Calculated properties

| formula | space group | theory | remark | total magnetic moment [μB per formula unit] |
|---|---|---|---|---|
| trigonal O6 Sn1 Sr1 Te1 | #149 | HSE | - | 0.00 |
| monoclinic O16 Sn1 Zn15 | #8 | B3LYP | - | 0.00 |
| rhombohedral Fe1 Ni1 O3 | #155 | GGA-PBE | - | 0.00 |
| cubic Fe1 Mo1 V2 | #216 | MS2 | - | 0.03 |
| tetragonal Ag3 Mn1 | #139 | r²SCAN | - | 0.00 |
| triclinic As1 Hf2 Li1 S3 | #2 | r²SCAN | - | 0.00 |
| orthorhombic Dy1 O6 Tm3 | #73 | r²SCAN | 4f moments left out | 0.00 |
| orthorhombic B1 F8 Sb1 | #63 | r2SCAN+rVV10 | - | 0.00 |